compound & space group & system & functional & result \\
\hline
NiAs-type BaO & P63/mmc, no. 194 & -2.4% uniaxial strain along [1-100] & rigid-ion Morse (force field) & V/N 20.7 Å3/atom \\
DyZn3P3 & P63/mmc & - & r2SCAN shifted to the HSE06 gap & refractive index at 589 nm (E ⊥ c) 4.09; real part of the refractive index for E ∥ c at 589 nm 4.13 \\
Sc2GeS4 & R-3m & - & HSE06+D3(BJ) & heat of formation -0.99 eV per atom \\
CdIn2SiP4 & I-42m, no. 121 & - & DD-RSH-CAM & theoretical band gap E_g 2.04 eV \\
Pb2FeWO6 & Fm-3m, no. 225 & - & DFT (PBEsol) & V/N 12.6 Å3/atom \\
(001)-oriented LiAlSi surface & Cmmm, no. 65 & - & r2SCAN meta-GGA & E_vac − E_F 4.30 eV \\
rhombohedral Al2O3(0001) on top of HfS2(0001) & - & - & r2SCAN+rVV10 with HSE06 band edges & VBM of Al2O3 relative to HfS2 -0.637 eV; CBM of Al2O3 relative to HfS2 5.71 eV \\
GdAgOS & P4/nmm, no. 129 & - & PBEsol+U+SOC & magnetic moment 1.74 μB per atom \\
Hf4Co5Zn & P4/mmm, no. 123 & - & r2SCAN meta-GGA & magnetic moment 0.29 μB per atom \\
K3Ce3SnSe8 & R-3m, no. 166 & - & r2SCAN+rVV10 & Ce 5d projected DOS at the Fermi level (states/eV per Ce atom) 0.095; Ce 4f projected DOS at the Fermi level (states/eV per Ce atom) 3.79; Sn 5s projected DOS at the Fermi level (states/eV per Sn atom) 0.30; Sn 5p projected DOS at the Fermi level (states/eV per Sn atom) 0.016; Se 4p projected DOS at the Fermi level (states/eV per Se atom) 0.055 \\
alpha-Y2Si2O7 & - & electrons & HSE06 + spin-orbit coupling & Seebeck coefficient at 600 K and a carrier concentration of 1e+18 cm⁻³ -515 μV/K; Seebeck coefficient at 600 K and a carrier concentration of 1e+19 cm⁻³ -319 μV/K; Seebeck coefficient at 600 K and a carrier concentration of 1e+20 cm⁻³ -139 μV/K \\
BaSi2S5 & Fd-3m, no. 227 & - & r2SCAN+rVV10 & heat of formation -1.29 eV per atom \\